DFT results

* TaPt12In3 [P4/mmm]: r²SCAN unit cell volume (16 atoms) 256.5 Å³
* ScNiIr2 [P4/mmm]: r²SCAN unit cell volume 56.84 Å³, number of atoms in the cell 4, volume per atom 14.21 Å³
* Mg5Au6Ga [Immm, #71]: PBEsol unit cell volume 411.6 Å³, number of formula units Z 2, volume per atom 17.15 Å³
* Pb4SeTe3 [P3m1]: PBE unit cell volume 338.8 Å³, number of formula units Z 1
* V3(PO4)2 [P4_332, #212]: r2SCAN+U unit cell volume (Z = 4) 540.8 Å³, volume per atom 10.40 Å³
* Mg5Hf3 [I4/mmm]: PBEsol unit cell volume (Z = 2) 338.5 Å³
* ZrNi6Al [P4/mmm]: MACE-MPA-0 (machine-learned potential) unit cell volume (8 atoms) 98.53 Å³, volume per atom 12.32 Å³
* Sr2TeO5 [Cmcm, #63]: r²SCAN unit cell volume 543.0 Å³, number of atoms in the cell 32
* RhIr6 [R-3, #148]: r²SCAN unit cell volume (hexagonal axes, 21 atoms) 296.7 Å³, volume per atom 14.13 Å³
* HfTi3O8 [Cm]: GFN1-xTB (tight binding) unit cell volume (24 atoms) 270.4 Å³
* PrCo3O6 [Cm, #8]: r²SCAN unit cell volume (Z = 2) 229.2 Å³, volume per atom 11.46 Å³
* S [R-3]: PET-OMAD-S+D3(BJ) (machine-learned potential) unit cell volume (hexagonal axes) 359.7 Å³, number of atoms in the cell 18, volume per atom 19.98 Å³